At the r2SCAN+rVV10 level, potassium hydrogen oxalate (space group P21/c, no. 14) shows a shear modulus of 11.8 GPa, a Young's modulus of 30.8 GPa, a Poisson ratio of 0.31, a density of 2.21 g/cm³, a hydrostatic bulk modulus of 20.1 GPa and a universal anisotropy index of 7.0.
At the r²SCAN level, Sr2LaCu6 (space group P6/mmm) shows a shear modulus of 20.0 GPa, a Young's modulus of 53.6 GPa, a Poisson ratio of 0.34, a density of 5.95 g/cm³, a hydrostatic bulk modulus of 55.3 GPa and a universal anisotropy index of 0.14.
According to r2SCAN+rVV10, cubic ruthenium tetroxide has a shear modulus of 12.1 GPa, a Young's modulus of 29.4 GPa, a Poisson ratio of 0.21, a density of 3.82 g/cm³, a hydrostatic bulk modulus of 17.0 GPa and a universal anisotropy index of 0.02. When RuO4 (orthorhombic) is measured, the density is 3.29 g/cm³ (294 K).
At the r2SCAN+rVV10 level, MgAl2Te2S2 (space group C2, no. 5) shows a shear modulus of 20 GPa and a Young's modulus of 52 GPa.
According to r²SCAN, NiIrGe2 (space group P21/m, no. 11) has a shear modulus of 80 GPa and a Young's modulus of 208 GPa.
At the r²SCAN level, SbP4O12 (space group P-1, no. 2) shows a shear modulus of 15.9 GPa, a Young's modulus of 41.2 GPa, a Poisson ratio of 0.30, a density of 3.12 g/cm³, a hydrostatic bulk modulus of 28.8 GPa and a universal anisotropy index of 13.
According to r2SCAN+U, NiIr3O6 (space group P2/m, no. 10) has a shear modulus of 87.3 GPa, a Young's modulus of 233 GPa, a Poisson ratio of 0.33, a density of 11 g/cm³, a hydrostatic bulk modulus of 230 GPa and a universal anisotropy index of 1.0.
At the r2SCAN+rVV10 level, PdTe (space group R-3m) shows a shear modulus of 16.8 GPa, a Young's modulus of 46.1 GPa, a Poisson ratio of 0.38, a density of 8.58 g/cm³, a hydrostatic bulk modulus of 58.2 GPa and a universal anisotropy index of 1.5. Experiment gives PdTe (kotulskite, nickeline type, P63/mmc) a density of 9.18 g/cm³.
According to r2SCAN+rVV10, C18H28Cl4N4O10S2Zn (space group P-1, no. 2) has a shear modulus of 4.8 GPa, a Young's modulus of 13.0 GPa, a Poisson ratio of 0.35, a density of 1.81 g/cm³, a hydrostatic bulk modulus of 12.9 GPa and a universal anisotropy index of 4.6.
According to r²SCAN, Y2HfO5 (space group Pnma, no. 62) has a shear modulus of 75 GPa and a Young's modulus of 195 GPa.
According to r²SCAN, Ba4Ag2Zn (space group I4/mmm, no. 139) has a shear modulus of 10.2 GPa, a Young's modulus of 26.2 GPa, a Poisson ratio of 0.28, a density of 5.10 g/cm³, a hydrostatic bulk modulus of 20.1 GPa and a universal anisotropy index of 0.13.
According to r2SCAN+rVV10, NbMoSe4 (space group P-6m2) has a shear modulus of 28.8 GPa, a Young's modulus of 72.0 GPa, a Poisson ratio of 0.25, a density of 6.49 g/cm³, a hydrostatic bulk modulus of 38.3 GPa and a universal anisotropy index of 4.5.
According to r²SCAN, YSn3S6 (space group P21/m) has a shear modulus of 15.0 GPa, a Young's modulus of 39.1 GPa, a Poisson ratio of 0.31, a density of 4.35 g/cm³, a hydrostatic bulk modulus of 27.0 GPa and a universal anisotropy index of 7.2.
At the r²SCAN level, Sc6PdIn5 (space group Cmmm) shows a shear modulus of 31.9 GPa, a Young's modulus of 84.3 GPa, a Poisson ratio of 0.32, a density of 6.12 g/cm³, a hydrostatic bulk modulus of 76.8 GPa and a universal anisotropy index of 2.4.
According to r2SCAN+rVV10, ThBi (space group Pm-3m, no. 221) has a shear modulus of 37.9 GPa, a Young's modulus of 97.5 GPa, a Poisson ratio of 0.29, a density of 12 g/cm³, a hydrostatic bulk modulus of 76.5 GPa and a universal anisotropy index of 0.24.
At the r²SCAN level, ordered In0.5Al0.5Bi (space group I-42d, no. 122) shows a shear modulus of 21 GPa and a Young's modulus of 54 GPa.
At the r²SCAN level, LaO(O2) (space group Cmcm, no. 63) shows a shear modulus of 38 GPa and a Young's modulus of 101 GPa.
At the PBEsol level, Ti5MoAl2 (space group P-4m2) shows a shear modulus of 37 GPa and a Young's modulus of 102 GPa.
According to r²SCAN, parawollastonite (calcium metasilicate) has a shear modulus of 50.8 GPa, a Young's modulus of 131 GPa, a Poisson ratio of 0.29, a density of 2.91 g/cm³, a hydrostatic bulk modulus of 102 GPa and a universal anisotropy index of 0.64. In experiments on it, the density is 2.905 g/cm³. In experiments on CaSiO3 (perovskite, Pm-3m), the bulk modulus is 232 GPa (298 K, isothermal).
At the PBEsol level, NiAs-type ScTe (space group P63/mmc) shows a shear modulus of 37.6 GPa and a Young's modulus of 96 GPa.
At the r2SCAN+rVV10 level, CrGeSe3 (space group P21/m, no. 11) shows a shear modulus of 22.8 GPa, a Young's modulus of 57.6 GPa, a Poisson ratio of 0.26, a density of 5.52 g/cm³, a hydrostatic bulk modulus of 33.0 GPa and a universal anisotropy index of 4.9.
According to r2SCAN+rVV10, Nb2WTe6 (space group C2/m, no. 12) has a shear modulus of 21.7 GPa, a Young's modulus of 54.7 GPa, a Poisson ratio of 0.26, a density of 7.80 g/cm³, a hydrostatic bulk modulus of 33.5 GPa and a universal anisotropy index of 2.6.
At the PBEsol level, BaHf(BO3)2 (space group R-3c, no. 167) shows a shear modulus of 35 GPa and a Young's modulus of 94 GPa.
At the r²SCAN level, Cs2V2O6·H2O (space group Pbcm, no. 57) shows a shear modulus of 9.4 GPa, a Young's modulus of 24.8 GPa, a Poisson ratio of 0.32, a density of 3.41 g/cm³, a hydrostatic bulk modulus of 22.5 GPa and a universal anisotropy index of 0.57.